{"formula": "orthorhombic Y2FeNpO8", "sg": "Cmmm, #65", "xc": "r2SCAN+U", "computed band gap [eV]": 1.04}
{"formula": "rhombohedral Au3SbS3", "sg": "R3c, #161", "xc": "r2SCAN", "computed band gap [eV]": 1.54}
{"formula": "hexagonal BaInP", "sg": "P6_3/mmc, #194", "case": "in the BaAgP lattice", "xc": "LDA", "computed band gap [eV]": 0.00}
{"formula": "α-tetrafluoromethane", "case": "+0.5% biaxial strain parallel to (001)", "xc": "HSE06+D3", "computed band gap [eV]": 11.79}